Computed values

monoclinic RbCuPuCl5 (C2/c)
functional: r²SCAN+rVV10
total magnetic moment per atom: 0.6 Bohr magnetons per atom